Computed values

With PET-OMAD-S (machine-learned potential), we obtain for W3Sn [Pm-3n] a unit cell volume (8 atoms) of 132.1 Å³ and a volume per atom of 16.51 Å³.